Pd5Sr2Sb2 (P4/mmm) | r2SCAN meta-GGA | distance to the convex hull 100 meV atom⁻¹ | cohesion energy 3.92 eV/atom | density of states at the Fermi energy 0.40 per eV per atom | bare electronic specific heat coefficient γ 8.55 mJ/(mol K²) | density 8.00 g/cc | formation energy with SOC -0.672 eV/atom
Al2Mg6Ba (P4/mmm) | r2SCAN meta-GGA | distance to the convex hull 18 meV atom⁻¹ | cohesion energy 2.26 eV/atom | density of states at the Fermi energy 0.37 per eV per atom | bare electronic specific heat coefficient γ 7.92 mJ/(mol K²) | density 2.47 g/cc
Cm2SiBr2 (P-3m1) | r²SCAN+rVV10 | distance to the convex hull 8 meV atom⁻¹ | cohesion energy 4.63 eV/atom | density of states at the Fermi energy 0.12 per eV per atom | bare electronic specific heat coefficient γ 0.35 ×10⁻⁴ k_B/K per atom | density 7.58 g/cc | net magnetic moment 14 μB per formula unit
Y2CoZn (P4/mmm) | r2SCAN meta-GGA | distance to the convex hull 0.0 meV atom⁻¹ | cohesion energy 3.87 eV/atom | density of states at the Fermi energy 0.56 per eV per atom | bare electronic specific heat coefficient γ 5.24 mJ/(mol K²) | density 5.92 g/cc
Zn11FeZr (C2/m) | r2SCAN meta-GGA | distance to the convex hull 37 meV atom⁻¹ | cohesion energy 2.16 eV/atom | density of states at the Fermi energy 0.35 per eV per atom | bare electronic specific heat coefficient γ 10.8 mJ/(mol K²) | density 7.66 g/cc
Zn2CeBaSi2 (P-3m1) | r2SCAN meta-GGA | distance to the convex hull 0.0 meV atom⁻¹ | cohesion energy 3.62 eV/atom | density of states at the Fermi energy 0.64 per eV per atom | bare electronic specific heat coefficient γ 9.00 mJ/(mol K²) | density 5.33 g/cc
NiVZr (Imma) | r2SCAN meta-GGA | distance to the convex hull 99 meV atom⁻¹ | cohesion energy 5.21 eV/atom | density of states at the Fermi energy 1.21 per eV per atom | bare electronic specific heat coefficient γ 8.58 mJ/(mol K²) | density 7.28 g/cc
Sn7Pd12Ba2 (P-3) | r2SCAN meta-GGA | distance to the convex hull 51 meV atom⁻¹ | cohesion energy 4.20 eV/atom | density of states at the Fermi energy 0.51 per eV per atom | bare electronic specific heat coefficient γ 25.0 mJ/(mol K²) | density 9.21 g/cc | formation energy with SOC -0.569 eV/atom
SrSn5 (Immm) | r2SCAN meta-GGA | distance to the convex hull 70 meV atom⁻¹ | cohesion energy 3.25 eV/atom | density of states at the Fermi energy 0.40 per eV per atom | bare electronic specific heat coefficient γ 5.64 mJ/(mol K²) | density 6.37 g/cc | formation energy with SOC -0.233 eV/atom
Ga16Co3Y4 (P4/mmm) | r2SCAN meta-GGA | distance to the convex hull 0.0 meV atom⁻¹ | cohesion energy 3.82 eV/atom | density of states at the Fermi energy 0.16 per eV per atom | bare electronic specific heat coefficient γ 9.0 mJ/(mol K²) | density 6.95 g/cc
Y5Ni2Si (I4/mcm) | r2SCAN meta-GGA | distance to the convex hull 40 meV atom⁻¹ | cohesion energy 4.74 eV/atom | density of states at the Fermi energy 0.87 per eV per atom | bare electronic specific heat coefficient γ 16.32 mJ/(mol K²) | density 5.31 g/cc
ZrHfSbAs (P-6m2) | r2SCAN meta-GGA | distance to the convex hull 0.0 meV atom⁻¹ | cohesion energy 5.40 eV/atom | density of states at the Fermi energy 0.26 per eV per atom | bare electronic specific heat coefficient γ 2.48 mJ/(mol K²) | density 8.79 g/cc | formation energy with SOC -1.033 eV/atom